First-principles data

## Y<sub>2</sub>PdSn<sub>3</sub> in Cm, no. 8
r2SCAN results
shear elastic modulus: 26.3 GPa
E-modulus: 71.0 GPa
Poisson's ratio ν: 0.35
D<sub>calc</sub>: 7.32 g/cm³
bulk modulus: 76.4 GPa
elastic anisotropy (universal index): 1.8

## Cr<sub>4</sub>SnSe<sub>8</sub> in R-3m, no. 166
r2SCAN results
shear elastic modulus: 25.4 GPa
E-modulus: 63.5 GPa
Poisson's ratio ν: 0.25
D<sub>calc</sub>: 5.29 g/cm³
bulk modulus: 39.2 GPa
elastic anisotropy (universal index): 0.69